| Compound | Symmetry | experimental value | Functional | Remark | Result |
|---|---|---|---|---|---|
| ordered HfSn0.5Ge0.5O4 | C222, orthorhombic | - | G0W0+BSE | - | refractive index at 589 nm including excitonic effects 2.052 |
| amorphous Ge0.25Si0.18Te0.39S0.18 | - | - | r2SCAN | a learned potential made the glass | static relative permittivity ε_r 14.071 |
| Ca2AuAs | Fm-3m, cubic | - | r2SCAN | - | mean atoms-in-molecules (AIM) basin volume for Ca 13.9 Å3; mean atoms-in-molecules (AIM) basin volume for Au 32.2 Å3; mean atoms-in-molecules (AIM) basin volume for As 34.3 Å3 |
| TiIrPtAl | I-4m2, tetragonal | - | r2SCAN | - | C11 328 GPa; C12 212 GPa; C13 160 GPa; C33 387 GPa; C44 96.9 GPa; C66 197 GPa |
| Cu2MnSiS3Se | Cm, monoclinic | - | PBEsol+DMFT | - | largest paramagnetic-state d-shell local moment at long times 4.778 Bohr magnetons; highest instantaneous on-site magnetic moment of the d electrons 4.802 Bohr magnetons |
| D0a NbPt3 | - | - | SOGGA | - | DOS near E_F (about ±0.2 eV) 0.597 states/eV per atom |
| Sc2AgLi | Cmcm, orthorhombic | - | LAK | doubtful: it includes the strain energy of another functional's geometry | formation energy from the elements 0.01 eV atom⁻¹ |
| Ho2ScHfRe6Os2 | P3m1 | - | r2SCAN | - | formation energy from the elements -0.37 eV atom⁻¹ |
| NaNS2O4F2 | P21/c, monoclinic | - | r2SCAN | - | E(VB) − E(VB−1) 0.00 eV |
| amorphous Si66La29P5 oxide | - | - | r2SCAN+rVV10 | a learned potential made the glass | density 3.635 g/cm³; Young modulus 57.328 GPa; avg. CN of cations 4.820; average bond length 1.978 Å; formation energy relative to the pure elements -3.185 eV atom⁻¹ |
| Tl2Fe(SO4)2·6H2O Tutton salt | - | refractive index 1.6162 (at 589 nm, greatest principal value) | r2SCAN+U shifted to the HSE06 gap | - | refractive index for 589 nm light polarised at an angle of 52° to the a-axis 1.67; refractive index n along [010] at λ = 589 nm 1.68; RI at 589 nm (36° from the c axis) 1.68 |
| RbCoFeCl6 | C2, monoclinic | - | r2SCAN+U+rVV10 | - | energy above the ground-state hull 30 meV atom⁻¹; density 2.78 g/cm³ |